First-principles data

| Formula | Symmetry | System | measured | Functional | Result |
|---|---|---|---|---|---|
| antifluorite Na2Te | - | at a pressure of 6 GPa | - | GW (G0W0@PBE) | computed energy gap 4.21 eV |
| alpha-MgH2 | - | - | a = 4.518, c = 3.021 Å (rutile, powder, synchrotron XRD), density 1.45 g/cm³ | PBEsol | unit-cell edge length a 4.469 angstrom; cell length c 3.005 angstrom; volumetric mass density 1.456 g/cm^3; nearest-neighbor distance averaged over all atoms 1.925 angstrom; mean nearest-neighbour (NN) distance of hydrogen for a coordination number of 3 1.938 angstrom |
| rhombohedral Ce2Co5B2 (cerium cobalt boride) | R-3m, No. 166 | - | - | r2SCAN | volumetric mass density 9.04 g/cm^3; ΔE vs. competing phases -6 meV/atom; E_coh per atom 5.19 eV per atom; D(E_F) 0.53 per eV per atom |
| orthorhombic VO2 (vanadium oxide) | Pca21, No. 29 | - | VO2 (P21/c): formation enthalpy -2.474 eV/atom (298 K) | PBE+U | formation energy per atom -2.44 eV per atom |
| rhombohedral WSeS | R3m, No. 160 | - | - | PBE | volumetric mass density 7.19 g/cm^3; ΔE vs. competing phases 8 meV/atom; E_coh per atom 5.38 eV per atom |
| hawleyite (CdS) | - | (111) in-plane biaxial strain of -2.25%, no out-of-plane cell relaxation | unstrained CdS (phase not stated): electron mass 0.21 m_e (averaged effective mass) | GLLB-SC | electron effective mass m* 0.17 mₑ |
| cubic Y-Rh-Pt compound Y2RhPt | Fm-3m, No. 225 | - | - | r2SCAN | volume 20.5 Å³/atom |
| TiNiP | Pnma | - | - | r2SCAN | ΔE vs. competing phases -111 meV/atom; D(E_F) 0.62 per eV per atom |